First-principles data

crystal  system  functional  total density-of-states effective mass at 300 K [m₀]  300 K effective density of states of the band [×10¹⁹ per cm³]  modeled Seebeck coefficient at a carrier concentration of 1 × 10¹⁸ cm⁻³ and 300 K [μV/K]  modelled peak thermoelectric power factor at 300 K [μW/(cm K²)]  ion-clamped dielectric constant  static dielectric constant ε0
luzonite-type Ga3AlAs4  electrons in the conduction band  PBEsol on HSE06 bands  0.091  0.069  -160  20  10.4  12.4